According to r²SCAN+rVV10 with HSE06 band edges, a TiO2(100) [P4_2/mnm]/hexagonal MoSe2(0001) stack, fit 2 has a valence band discontinuity ΔEv (positive if higher in the film) of -2.67 eV and a conduction band discontinuity ΔEc (positive if higher in the film) of -0.701 eV.

At the r²SCAN+rVV10 with HSE06 band edges level, C2/m BaBiO3(001) on I41/amd GdVO4(110) (remark: 4f levels left out) shows a valence band discontinuity ΔEv (positive if higher in the film) of 2.99 eV and a conduction band discontinuity ΔEc (positive if higher in the film) of -0.877 eV.

According to r²SCAN+rVV10 with HSE06 band edges, F-43m ZnS(110) on P-4m2 Si3Ge(112) [diamond structure (110)], fit 4 (remark: this method missed its lab check) has a valence band discontinuity ΔEv (positive if higher in the film) of -1.96 eV and a conduction band discontinuity ΔEc (positive if higher in the film) of 0.62 eV.

According to r²SCAN+rVV10 with dielectric-dependent hybrid r²SCAN band edges, a tetragonal CuInS2(110)/tetragonal AlInP2(112) [zincblende (110)] stack, fit 2 (remark: not checked against measurements) has a valence band discontinuity ΔEv (positive if higher in the film) of 0.29 eV and a conduction band discontinuity ΔEc (positive if higher in the film) of -0.92 eV.

At the r²SCAN+rVV10 with HSE06 band edges level, a cubic RbCaF3(100)/cubic SnF3(100) stack shows a valence band discontinuity ΔEv (positive if higher in the film) of -3.20 eV and a conduction band discontinuity ΔEc (positive if higher in the film) of 1.55 eV.

At the r²SCAN+rVV10 with HSE06 band edges level, an orthorhombic AlInN2(100) [wurtzite (11-20)]/antifluorite K2Te(110) stack shows a valence band discontinuity ΔEv (positive if higher in the film) of -0.43 eV and a conduction band discontinuity ΔEc (positive if higher in the film) of -0.70 eV.

At the r²SCAN+rVV10 with HSE06 band edges level, a rhombohedral Ge4As2Te7(0001)/orthorhombic FeP2(010) stack shows a valence band discontinuity ΔEv (positive if higher in the film) of 1.10 eV.

At the r²SCAN+rVV10 with HSE06 band edges level, F-43m InP(100) on C2/m Ga2O3(100) shows a valence band discontinuity ΔEv (positive if higher in the film) of 2.93 eV and a conduction band discontinuity ΔEc (positive if higher in the film) of 0.144 eV.

At the r²SCAN+rVV10 with HSE06 band edges level, a tetragonal Bi2O2Se(112)/monoclinic Ba3P14(011) stack shows a valence band discontinuity ΔEv (positive if higher in the film) of 0.10 eV.

At the r²SCAN+rVV10 with HSE06 band edges level, an orthorhombic AlGaN2(100) [wurtzite (11-20)]/M'-GdTaO4(001) stack (remark: 4f levels left out) shows a valence band discontinuity ΔEv (positive if higher in the film) of 1.16 eV and a conduction band discontinuity ΔEc (positive if higher in the film) of -0.06 eV.

At the r²SCAN+rVV10 with HSE06 band edges level, F-43m BeS(110) on Pnma Sn2S3(001) shows a valence band discontinuity ΔEv (positive if higher in the film) of -1.28 eV and a conduction band discontinuity ΔEc (positive if higher in the film) of 1.58 eV.

At the r²SCAN+rVV10 with HSE06 band edges level, a monoclinic Ag2SiS3(10-1)/monoclinic PbTi3O7(001) stack shows a valence band discontinuity ΔEv (positive if higher in the film) of 0.21 eV and a conduction band discontinuity ΔEc (positive if higher in the film) of -0.57 eV.

At the HSE level, a cubic InP(110)/tetragonal AlGaAs2(100) [zincblende (110)] stack, fit 3 (remark: this method missed its lab check) shows a valence band discontinuity ΔEv (positive if higher in the film) of -0.13 eV and a conduction band discontinuity ΔEc (positive if higher in the film) of -0.51 eV.

At the r²SCAN+rVV10 with HSE06 band edges level, R-3m RbErO2(0001) on I41/amd HfSiO4(100) (remark: 4f levels left out) shows a valence band discontinuity ΔEv (positive if higher in the film) of 5.64 eV and a conduction band discontinuity ΔEc (positive if higher in the film) of 3.44 eV.

At the r²SCAN+rVV10 with HSE06 band edges level, a marcasite-type OsSb2(101)/tetragonal SnO2(110) stack shows a valence band discontinuity ΔEv (positive if higher in the film) of 2.44 eV and a conduction band discontinuity ΔEc (positive if higher in the film) of 0.468 eV.

At the r²SCAN+rVV10 with HSE06 band edges level, R-3m MgCN2(01-12) on P21/c Ba3P14(010) shows a valence band discontinuity ΔEv (positive if higher in the film) of -0.885 eV and a conduction band discontinuity ΔEc (positive if higher in the film) of 1.71 eV.

At the r²SCAN+rVV10 with HSE06 band edges level, a cubic RbI(100)/tetragonal ZnP2(001) stack shows a valence band discontinuity ΔEv (positive if higher in the film) of -2.32 eV and a conduction band discontinuity ΔEc (positive if higher in the film) of 0.159 eV.

According to r²SCAN+rVV10 with HSE06 band edges, F-43m InP(110) on Pnma LaScO3(001) has a valence band discontinuity ΔEv (positive if higher in the film) of 2.34 eV and a conduction band discontinuity ΔEc (positive if higher in the film) of -2.11 eV.

According to r²SCAN+rVV10 with HSE06 band edges, a trigonal CaZn2P2(10-11)/tetragonal CuAlS2(101) stack has a valence band discontinuity ΔEv (positive if higher in the film) of 1.31 eV and a conduction band discontinuity ΔEc (positive if higher in the film) of -0.33 eV.

According to r²SCAN+rVV10 with HSE06 band edges, a half-Heusler ThNiSn(110)/fluorite CaF2(110) stack has a valence band discontinuity ΔEv (positive if higher in the film) of 6.49 eV and a conduction band discontinuity ΔEc (positive if higher in the film) of -2.77 eV.

At the r²SCAN+rVV10 with HSE06 band edges level, a β-Lu2Si2O7(110)/cubic ZnS(110) stack shows a valence band discontinuity ΔEv (positive if higher in the film) of -2.19 eV and a conduction band discontinuity ΔEc (positive if higher in the film) of 1.14 eV.

According to r²SCAN+rVV10 with HSE06 band edges, a tetragonal MgSiAs2(110)/tetragonal AgGaS2(110) stack, fit 2 (remark: this method missed its lab check) has a valence band discontinuity ΔEv (positive if higher in the film) of 0.86 eV and a conduction band discontinuity ΔEc (positive if higher in the film) of 0.35 eV.